{"compound": "tetragonal SrMg2PtPb", "space_group": "I4mm, No. 107", "method": "MACE-MPA-0 (machine-learned potential)", "remark": "doubtful: it relaxed to a cell whose proportions differ from the given one's by over 8%", "volume of the unit cell (10 atoms) [Å³]": 259.5}
{"compound": "Cd4InGaO6", "space_group": "P2/m", "method": "PBEsol", "volume of the unit cell [Å³]": 156.0, "number of atoms in the cell": 12, "volume per atom [Å³]": 13.00}